| formula | symmetry | system | experiment | method | remark | result |
|---|---|---|---|---|---|---|
| MnFePt2 | Cmmm | - | - | r²SCAN | - | field gradient Vzz (Mn) -2.58 ×10²¹ V/m²; field gradient's asymmetry (Mn) 0.02; quadrupole coupling size (Mn) 20.6 MHz; highest NQR line (Mn) 6.17 MHz; field gradient Vzz (Fe) -0.57 ×10²¹ V/m² |
| Rb4PdSbCl12 | P4/mmm | - | - | HSE | - | calculated gap of one spin 2.50 eV |
| AlCu4Pd5 | P4/mmm | - | - | r²SCAN | - | unscreened plasma energy of free electrons 5.12 eV; least unscreened plasma energy over polarisations 4.99 eV; plasmonic quality −ε1/ε2 at 633 nm 0.58; sunlight absorbed by an opaque piece 35 %; daylight through a 10 nm film 28 %; width of hyperbolic range 0.00 eV |
| monoclinic GaTlSe2 | - | - | band gap = 1.93 eV (indirect) | MS2 | - | calculated band gap 1.46 eV |
| Na2C6O4Br2·4H2O | P-1 | - | - | r2SCAN+rVV10 | - | mean electron mass 15.00 electron masses |
| C6H10Cl4N4Pt | P-1 | at 2 GPa | - | r2SCAN+rVV10 | doubtful | hole mass (harmonic mean over directions) 3.233 m_e |
| Mo2NiBaO8 | R-3 | - | - | r2SCAN+U | - | rms displacement at 298 K (Ba, c) 0.134 Å; rms displacement at 298 K (Ba, perpendicular to c) 0.118 Å; rms displacement at 298 K (Ni, c) 0.101 Å; rms displacement at 298 K (Ni, perpendicular to c) 0.081 Å; rms displacement at 298 K (Mo, c) 0.092 Å; rms displacement at 298 K (Mo, perpendicular to c) 0.084 Å |
| SnCr2TeO8 | Cmmm | - | - | r2SCAN+U | - | electron mass (along b) 0.50 m_e; electron mass (along a) 0.66 m_e; electron mass (along c) 0.89 m_e |
| UK2As2O9 | Pmmn | - | - | r²SCAN | - | volume 16.8 Å³ per atom |
| MoNiIr2 | I4/mmm | - | - | r²SCAN | - | nearest neighbours (Mo–Ir) 2.67 Å; nearest neighbours (Ni–Ir) 2.67 Å |
| Ti3Hf2Ge4 | P2_1/c | - | - | r²SCAN | - | field gradient Vzz (Hf) 7.36 ×10²¹ V/m²; field gradient's asymmetry (Hf) 0.28; quadrupole coupling size (Hf) 600 MHz; highest NQR line (Hf) 127 MHz |
| AgCuY2Se4 | Pm | +1.2% biaxial strain in the (001) plane | - | GGA-PBEsol | - | mean electron mass 0.64 electron masses |
| BeHgSe2 | I-42d | mobile holes (h⁺) | - | HSE06 with spin–orbit coupling | - | highest power factor over relaxation time (300 K) 7.4 ×10¹⁰ W/(m K² s); highest power factor over relaxation time (600 K) 24 ×10¹⁰ W/(m K² s); highest power factor over relaxation time (900 K) 42 ×10¹⁰ W/(m K² s) |
| Ag7S5 | C2/m | - | - | r²SCAN | - | resistivity times mean free path along worst axis 157 ×10⁻¹⁶ Ω m² |
| Y2SrS4 | Cmcm | n-type conduction | - | r2SCAN with spin–orbit coupling | - | Seebeck coefficient at 900 K (doping 1e+18 per cm³) -587 μV/K; Seebeck coefficient at 900 K (doping 1e+19 per cm³) -389 μV/K; Seebeck coefficient at 900 K (doping 1e+20 per cm³) -201 μV/K; Seebeck coefficient at 900 K (doping 1e+21 per cm³) -58 μV/K |
| TaCs2Cl6 | P-3m1 | on the lattice of Cs2TaBr6 | - | LDA | - | density of states within about 0.2 eV of the Fermi level 1.129 states/eV per atom |